Simulation summary

Formula & Symmetry & Theory & Polar optical phonon (POP) fraction of intrinsic hole scattering at 600 K [%] & Best-to-worst-axis S²σ ratio at 600 K from AMSET, at the hole concentration that maximises the best-axis S²σ & p-type PF_max (AMSET, best axis, 600 K) [μW/(cm K²)] & Hole conductivity σ_p from AMSET (10¹⁹ holes/cm³, 600 K) [S/cm] & AMSET-calculated mobility at 600 K for a hole concentration of 10¹⁹ cm⁻³ [cm2/V·s] \\
\hline
MgO₃Pb₂ & Pnma & AMSET without the carriers' screening of phonons (r²SCAN's bands fitted to HSE06's, with spin-orbit coupling) & 97 & 2.2 & 2.8 & 3 & 2 \\